Q: What does hybrid DFT (HSE06) give for Ce4AsP3 (space group Pmmm)?
A: The calculated band gap is 0.00 eV.

Task: estimate the r²SCAN with HSE06 band edges result for S on N's site in Sr(SCN)2 (space group C2/c).
Answer: emission width at 300 K (electron capture at charge +1) 0.55 eV

Task: estimate the DFT (r2SCAN) result for FeSbTe (space group P21/c).
Answer: vibrational free energy (50 K) 30 meV/atom, vibrational free energy (100 K) 26 meV/atom, vibrational free energy (200 K) 7 meV/atom, vibrational free energy (298 K) -23 meV/atom, vibrational free energy (600 K) -158 meV/atom and vibrational free energy (1000 K) -397 meV/atom

Q: What does DFT (r2SCAN) give for ordered Cd0.25Zn0.75S (space group Amm2) (under biaxial strain of +1.6% in the (001) plane)?
A: The longest distance from Cd to its first shell of neighbours is 2.506 Å and the strain normal to the (001) plane is -2.065 %.

Q: What does r²SCAN+U shifted to the HSE06 gap give for Ca2Co2O5 (space group P2/c)?
A: The refractive index at long wavelengths is 2.17, the electronic permittivity is 4.72, the refractive index at 589 nm is 2.33, the birefringence at long wavelengths is 0.039, the birefringence at 589 nm is 0.007 and the onset of direct absorption at 1 per μm is 2.48 eV.

Q: What does DFT (r2SCAN) give for a neutral O vacancy in orthorhombic CaTiO3 (space group Pnma) (site 8d at 0.21 0.54 0.71, O-rich)?
A: The unrelaxed formation energy is 6.55 eV and the change of net moment is 0.0 μB.

Q: What does r²SCAN with HSE06 band edges give for Tm on Ag's site in TmAgSe2 (space group P212121) (remark: further charges may be stable)?
A: The unpaired electrons outside 4f shells (charge +2) is 0.00 and the unpaired electrons outside 4f shells (charge +1) is 1.

Q: What does hybrid DFT (HSE06) give for Hf3SiO8 (space group I-42m)?
A: The calculated band gap is 6.33 eV.

Task: estimate the DFT (r2SCAN) result for CuBe31O32 (space group Fmm2).
Answer: shear modulus 114 GPa and Young's modulus 290 GPa

Q: What does DFT (r2SCAN) give for BaTiTeO6 (space group P-31c) (temp. 600 K)?
A: The lattice thermal conductivity is 2.5 W/(m K), the isotopically pure lattice thermal conductivity is 2.5 W/(m K), the lattice thermal conductivity in 100 nm grains is 2.2 W/(m K), the lattice thermal diffusivity is 0.99 mm²/s, the isochoric heat capacity is 2.52 MJ/(m³ K) and the heat capacity weighted anharmonic linewidth percent of frequency is 3.8.

Q: What does rSCAN give for Mg5CdO6 (space group P-3m1) (remark: doubtful: it includes the strain energy of another functional's geometry)?
A: The energy of formation is -2.72 eV per atom.

Q: What does DFT (PBEsol) give for FeRhCu (space group P4/nmm)?
A: The volume is 12.1 Å³ per atom.

Q: What does r²SCAN+rVV10 give for rock-salt LiF(100) on tetragonal PbF4(001)?
A: The work of separation is 0.157 J/m², the shortest distance across is 2.46 Å and the interface dipole is -0.360 eV.

Task: estimate the r²SCAN+rVV10 with HSE06 band edges result for antifluorite Na2O(111) on TiO2(101) (I41/amd).
Answer: valence offset (film less substrate) 2.21 eV and conduction offset (film less substrate) 2.21 eV

Task: estimate the DFT (r2SCAN) result for RbBa2SbO5 (space group Immm).
Answer: electron density of states mass 0.48 m_e, effective density of conduction states at 300 K 8.2e+18 per cm³, distance to the next conduction band 1.46 eV, hole mass 3.4 m_e, hole density of states mass 4.6 m_e and effective density of valence states at 300 K 2.5e+20 per cm³

Task: estimate the DFT (r2SCAN) result for WPtHg (space group P4/nmm) (same cell size and shape as WPtAg).
Answer: density of states within about 0.2 eV of the Fermi level 0.465 states/eV per atom

Q: What does DFT (PBEsol) give for ZrTi2Pt2NiGe3 (space group P1) (P1-type order, 56% pairs of dissimilar atoms)?
A: The bulk modulus is 160 GPa.

Task: estimate the DFT (LDA) result for a (11-20)-oriented MgHf2C surface (space group R-3m) (9.8 Å slab).
Answer: density of states within about 0.2 eV of the Fermi level 0.742 states/eV per atom

Q: What does r²SCAN+U give for SrAcFeReO6 (space group P4/mmm)?
A: The shear modulus is 86 GPa and the Young's modulus is 222 GPa.

Task: estimate the r²SCAN+rVV10 result for K2PrCl5 (space group Pnma).
Answer: hole mass (along a) 1.6 m_e, hole mass (along c) 43 m_e and hole mass (along b) 49 m_e

Q: What does DFT (r2SCAN) give for Zr2VN2 (space group C2/m)?
A: The nearest neighbours (V–N) is 1.97 Å and the nearest neighbours (Zr–N) is 2.21 Å.

Task: estimate the DFT (r2SCAN) result for Sc2OsIr (space group Fm-3m).
Answer: states at the Fermi level 0.47 per eV per atom

Q: What does r²SCAN+rVV10 give for PtCrSe4 (space group C2/m)?
A: The net moment is 0.00 μB per atom.

Q: What does DFT (r2SCAN) give for Zr2Ta4C3P3 (space group C2/c)?
A: The plasma frequency is 3.70 eV, the rms Fermi velocity is 5.65 ×10⁵ m/s, the resistivity times mean free path is 21.1 ×10⁻¹⁶ Ω m², the lowest plasma frequency is 3.36 eV, the highest plasma frequency is 3.86 eV and the resistivity times mean free path along best axis is 19.2 ×10⁻¹⁶ Ω m².

Task: estimate the DFT (r2SCAN) result for Pt3Pb on O-terminated diamond(001).
Answer: interface energy -0.85 J/m²

Q: What does DFT (r2SCAN) give for EuYbPd2Pb4 (space group Amm2)?
A: The mean Bader charge (Eu) is 1.28 e, the mean Bader charge (Yb) is 1.36 e, the mean Bader charge (Pd) is -0.78 e and the mean Bader charge (Pb) is -0.27 e.

Task: estimate the hybrid DFT (HSE06) result for C replacing Si complexed with N replacing O (C_Si–N_O) in quartz (silica) (space group P3221) (remark: C_Si–N_O(+2) has rearranged away from the named sites; shallow levels aren't counted).
Answer: highest stable charge 2 e

Task: estimate the SevenNet-l3i5 (machine-learned potential) result for NaZnAsO4 (sodium zinc arsenate) (space group I-4) (+2% uniaxial strain parallel to [100]).
Answer: volume 15.3 Å³ per atom

Task: estimate the DFT (r2SCAN) result for SrCo2As2 (space group I4/mmm).
Answer: volume 18.2 Å³ per atom

Q: What does DFT (r2SCAN) give for K8Tl11 (space group R-3c)?
A: The electrons per atom (filled shells, K 3p) is 6.0, the band centre from the Fermi level (filled shells, K 3p) is -15.98 eV, the electrons per atom (filled shells, Tl 6s) is 1.5, the band centre from the Fermi level (filled shells, Tl 6s) is -6.21 eV, the electrons per atom (filled shells, Tl 6p) is 2.0 and the band centre from the Fermi level (filled shells, Tl 6p) is -2.24 eV.

Q: What does r²SCAN+U and HSE06 give for CrTaO4 (chromium tantalate) (space group I41md)?
A: The strongest infrared line is 530 cm-1, the strongest infrared line's intensity is 1558 km/mol, the total infrared intensity is 7833 km/mol and the highest polar longitudinal frequency is 817 cm-1.

Task: estimate the DFT (r2SCAN) result for YMg3Ag (space group P21/m).
Answer: states at the Fermi level per eV per atom of its element (Y 4d) 1.14 and states at the Fermi level per eV per atom of its element (Ag 4d) 0.039